r2SCAN+rVV10 run on S2O6I2F2 in P212121 finished: F 2p PDOS per atom integrated over occupied states = 5.4, occupied F 2p band center relative to the valence band maximum = -5.76 eV
r2SCAN run on WMoFeB2 in Imm2, No. 44 finished: closest B–B contact distance = 1.82 Å, NN Fe–B separation = 2.10 Å, NN Mo–B separation = 2.32 Å, NN W–B separation = 2.32 Å
r2SCAN run on RbBeCl3 in Cmc21, No. 36 (remark: without LO-TO splitting) finished: maximum zone-center phonon frequency (no LO-TO splitting) = 625 cm⁻¹
SCAN run on CsNaCdSnS4 in I-4, No. 82 finished: directionally averaged hole effective mass (harmonic mean) = 1.108 m₀
r2SCAN run on Y2MgIn9 in P4/mmm, No. 123 finished: Re(ε) at 633 nm = -27, Im(ε) at 633 nm = 25
r2SCAN+SOC run on MgCuP in Pnma, No. 62 (remark: The undoped crystal's own electrons and holes change the coefficient by 10 μV/K or more up to 10¹⁸ per cm³ at 300 K, up to 10¹⁹ at 600 K and up to 10²⁰ at 900 K, and the second set's often at heavier doping and lower temperature too. Those values, of which some even have their sign reversed, hang on the gap, and on giving electrons and holes the same relaxation time. r2SCAN usually makes a gap too narrow. HSE06 gives these bands a gap of 0.50 eV) finished: undoped c-axis Seebeck coefficient at 300 K = -322 μV K⁻¹, undoped c-axis Seebeck coefficient at 600 K = -181 μV K⁻¹, undoped c-axis Seebeck coefficient at 900 K = -129 μV K⁻¹
r2SCAN run on AuSi in C2/m, No. 12 finished: bare conduction-electron plasma energy Ep = 4.59 eV, minimum principal-axis bare plasma energy ħω_p,min = 3.17 eV, lowest volume plasmon energy Ep = 15.70 eV, total solar absorptance of an opaque surface = 52 %, visible light transmittance of a 10 nm film = 25 %, width of the energy range where the principal components of Re ε differ in sign = 0.00 eV
HSE06 run on Cu2ZnSnSeS3 in P1, No. 1, point defect Al_Zn finished: trap level Et − Ev (+1/0) = 1.14 eV, trap depth Ec − Et (+1/0) = 0.01 eV
r2SCAN run on (10-10) La2Pd3AuSn2 surface in P3m1, No. 156, top layer LaPdAu, then LaPd2 finished: work function Φ = 3.4 eV
PBEsol run on CaAg2GeSi in I4mm, No. 107 finished: atomic volume = 19 Å³/atom
PBEsol run on (11-20) GaBNP surface in P3m1, No. 156, 9.5-Å-thick slab finished: surface electron affinity χ = 3.9 eV
r2SCAN+rVV10 run on NH4AuBr3 in Pmc21, No. 26 finished: atomic volume = 18 Å³/atom
PET-OMat-S (machine-learned potential) run on SrAg2GeS2Se2 in C2, No. 5 (remark: without LO-TO splitting) finished: maximum zone-center phonon frequency (no LO-TO splitting) = 355 cm⁻¹
r2SCAN run on Ba2Rh5As4 in Fmmm, No. 69 finished: ħω_p = 3.01 eV, rms electron group velocity at EF = 3.77 ×10⁵ m/s, ρλ = 22.8 ×10⁻¹⁶ Ω m², min. plasma freq. = 2.28 eV, maximum plasma energy ħω_p = 3.99 eV, product of resistivity and electron mean free path along the most favourable axis = 13.9 ×10⁻¹⁶ Ω m²
r2SCAN run on La8Co2N in C2/m, No. 12 finished: ΔEf = -0.2 eV atom⁻¹
r2SCAN+U run on (11-23) Sc3MoO6 surface in R-3, No. 148, top layer a half layer of O, then a half layer of Mo, a half layer of O and O finished: offset of occupied surface levels above the VB edge = 0.35 eV, surface LUMO depth below the bulk conduction band minimum = 0.54 eV, average surface stress (fxx + fyy)/2 (positive in tension) = 0.7 N/m